First-principles data

According to r2SCAN shifted to the HSE06 gap, zinc scandium sulfide (ZnSc2S4) (Pnma) has a zero-frequency electronic refractive index of 2.53, an ε_∞ of 6.41, an optical constant n at 589 nm of 2.73, a long-wavelength Δn of 0.008, an optical anisotropy Δn (589 nm) of 0.010 and a photon energy hν at the 1 per micron onset of direct absorption of 3.08 eV.
According to r2SCAN+rVV10 shifted to the HSE06 gap, sodium thallium lead chloride (NaTlPb2Cl6) (R3) has a zero-frequency electronic refractive index of 1.96, an ε_∞ of 3.82, an optical constant n at 589 nm of 2.02, a long-wavelength Δn of 0.029, an optical anisotropy Δn (589 nm) of 0.031 and an Abbe number of 19.
According to r2SCAN shifted to the HSE06 gap, K2Ti(O2)F4·H2O (P21/c) has a zero-frequency electronic refractive index of 1.55, an ε_∞ of 2.40, an optical constant n at 589 nm of 1.57, a long-wavelength Δn of 0.088, an optical anisotropy Δn (589 nm) of 0.102 and an Abbe number of 41.
At the r2SCAN shifted to the HSE06 gap level, svyatoslavite (CAS2) shows a zero-frequency electronic refractive index of 1.55, an ε_∞ of 2.41, an optical constant n at 589 nm of 1.56, a long-wavelength Δn of 0.026, an optical anisotropy Δn (589 nm) of 0.027 and an Abbe number of 75. In experiments on it, the refractive index is 1.552 (svyatoslavite, at 589 nm, least principal value). In experiments on CaAl2Si2O8 (anorthite, P-1), the size of the birefringence is 0.013 (single crystal, at 589 nm).
According to r2SCAN shifted to the HSE06 gap, sodium gadolinium fluoride (I41/amd) has a zero-frequency electronic refractive index of 1.47, an ε_∞ of 2.16, an optical constant n at 589 nm of 1.48, a long-wavelength Δn of 0.007, an optical anisotropy Δn (589 nm) of 0.007 and an Abbe number of 110. When NaGdF4 (hexagonal, P-6) is measured, the refractive index is 1.483 (in the basal plane).
According to r2SCAN shifted to the HSE06 gap, sodium copper zinc fluoride (Na2CuZnF6) (P21/c) has a zero-frequency electronic refractive index of 1.45, an ε_∞ of 2.11, an optical constant n at 589 nm of 1.46, a long-wavelength Δn of 0.024, an optical anisotropy Δn (589 nm) of 0.026 and an Abbe number of 53.
According to r2SCAN+rVV10 shifted to the HSE06 gap, LaCuSe2 (P21/c) has a zero-frequency electronic refractive index of 3.05, an ε_∞ of 9.31, an optical constant n at 589 nm of 3.49, a long-wavelength Δn of 0.132, an optical anisotropy Δn (589 nm) of 0.080 and a photon energy hν at the 1 per micron onset of direct absorption of 0.73 eV.
According to r2SCAN+rVV10 shifted to the HSE06 gap, C8H26Br6O4S4Te (P-1) has a zero-frequency electronic refractive index of 1.93, an ε_∞ of 3.73, an optical constant n at 589 nm of 2.04, a long-wavelength Δn of 0.035, an optical anisotropy Δn (589 nm) of 0.040 and an Abbe number of 9.7.
At the r2SCAN shifted to the HSE06 gap level, CsLiSO4 (P21/c) shows a zero-frequency electronic refractive index of 1.55, an ε_∞ of 2.42, an optical constant n at 589 nm of 1.56, a long-wavelength Δn of 0.007, an optical anisotropy Δn (589 nm) of 0.007 and an Abbe number of 79.
According to r2SCAN+U shifted to the HSE06 gap, thallium copper cobalt fluoride (Tl2CuCo3F12) (P1) has a zero-frequency electronic refractive index of 1.78, an ε_∞ of 3.17, a long-wavelength Δn of 0.223, an optical anisotropy Δn (589 nm) of 0.832 and a photon energy hν at the 1 per micron onset of direct absorption of 1.86 eV.
At the r2SCAN+U shifted to the HSE06 gap level, ZnCrO3 (C2/c) shows a zero-frequency electronic refractive index of 2.41, an ε_∞ of 5.83, an optical constant n at 589 nm of 3.31, a long-wavelength Δn of 0.386, an optical anisotropy Δn (589 nm) of 1.319 and a photon energy hν at the 1 per micron onset of direct absorption of 1.79 eV.
At the r2SCAN+rVV10 shifted to the HSE06 gap level, C2H8Cl2CoN4S2 (Cc) shows a zero-frequency electronic refractive index of 1.74, an ε_∞ of 3.04, an optical constant n at 589 nm of 1.78, a long-wavelength Δn of 0.174, an optical anisotropy Δn (589 nm) of 0.192 and an Abbe number of 31.
At the r2SCAN shifted to the HSE06 gap level, potassium cadmium zinc oxide (K2CdZn2O4) (C2/m) shows a zero-frequency electronic refractive index of 1.87, an ε_∞ of 3.49, an optical constant n at 589 nm of 1.93, a long-wavelength Δn of 0.074, an optical anisotropy Δn (589 nm) of 0.090 and a photon energy hν at the 1 per micron onset of direct absorption of 3.22 eV.
At the r2SCAN shifted to the HSE06 gap level, Cs3SbF8 (P63mc) shows a zero-frequency electronic refractive index of 1.49, an ε_∞ of 2.23, an optical constant n at 589 nm of 1.50, a long-wavelength Δn of 0.003, an optical anisotropy Δn (589 nm) of 0.003 and an Abbe number of 78.
According to r2SCAN shifted to the HSE06 gap + SOC, In2PoS2 (I41md) has a zero-frequency electronic refractive index of 2.58, an ε_∞ of 6.65, an optical constant n at 589 nm of 2.94, a long-wavelength Δn of 0.057, an optical anisotropy Δn (589 nm) of 0.081 and a photon energy hν at the 1 per micron onset of direct absorption of 1.80 eV.
According to r2SCAN+rVV10 shifted to the HSE06 gap, TlBaTeBr (R-3m) has a zero-frequency electronic refractive index of 2.43, an ε_∞ of 5.89, an optical constant n at 589 nm of 2.71, a long-wavelength Δn of 0.044, an optical anisotropy Δn (589 nm) of 0.024 and a photon energy hν at the 1 per micron onset of direct absorption of 2.46 eV.
According to r2SCAN shifted to the HSE06 gap, cesium lutetium fluoride (Cs2LuF5) (C2/m) has a zero-frequency electronic refractive index of 1.49, an ε_∞ of 2.21, an optical constant n at 589 nm of 1.50, a long-wavelength Δn of 0.011, an optical anisotropy Δn (589 nm) of 0.011 and an Abbe number of 98.
According to r2SCAN+rVV10 shifted to the HSE06 gap, C18H18N2S2 (Cc) has a zero-frequency electronic refractive index of 1.84, an ε_∞ of 3.39, an optical constant n at 589 nm of 1.90, a long-wavelength Δn of 0.164, an optical anisotropy Δn (589 nm) of 0.184 and an Abbe number of 19.
According to r2SCAN+U shifted to the HSE06 gap, FeIF3 (P21/c) has a zero-frequency electronic refractive index of 1.82, an ε_∞ of 3.30, an optical constant n at 589 nm of 1.96, a long-wavelength Δn of 0.458, an optical anisotropy Δn (589 nm) of 0.591 and a photon energy hν at the 1 per micron onset of direct absorption of 2.23 eV.
According to r2SCAN+rVV10 shifted to the HSE06 gap, sodium silver mercury chloride (Na2Ag2HgCl6) (C2/m) has a zero-frequency electronic refractive index of 1.92, an ε_∞ of 3.70, an optical constant n at 589 nm of 1.99, a long-wavelength Δn of 0.054, an optical anisotropy Δn (589 nm) of 0.094 and an Abbe number of 16.
According to r2SCAN+rVV10 shifted to the HSE06 gap, Y2Sc4Se9 (P-3c1) has a zero-frequency electronic refractive index of 2.71, an ε_∞ of 7.36, an optical constant n at 589 nm of 3.06, a long-wavelength Δn of 0.017, an optical anisotropy Δn (589 nm) of 0.066 and a photon energy hν at the 1 per micron onset of direct absorption of 2.45 eV.
At the r2SCAN+rVV10 shifted to the HSE06 gap level, rubidium neptunium chloride (RbNp2Cl7) (Cmmm) shows a zero-frequency electronic refractive index of 1.72, an ε_∞ of 2.97, an optical constant n at 589 nm of 1.75, a long-wavelength Δn of 0.022, an optical anisotropy Δn (589 nm) of 0.026 and an Abbe number of 29.
At the r2SCAN+rVV10 shifted to the HSE06 gap level, thallium silver neptunium selenide (Tl2Ag2NpSe4) (C2/m) shows a zero-frequency electronic refractive index of 2.98, an ε_∞ of 8.86, an optical constant n at 589 nm of 3.61, a long-wavelength Δn of 0.152, an optical anisotropy Δn (589 nm) of 0.242 and a photon energy hν at the 1 per micron onset of direct absorption of 1.79 eV.
According to r2SCAN+rVV10 shifted to the HSE06 gap, K2SnSeS (P21/m) has a zero-frequency electronic refractive index of 2.19, an ε_∞ of 4.79, an optical constant n at 589 nm of 2.43, a long-wavelength Δn of 0.228, an optical anisotropy Δn (589 nm) of 0.301 and a photon energy hν at the 1 per micron onset of direct absorption of 2.05 eV.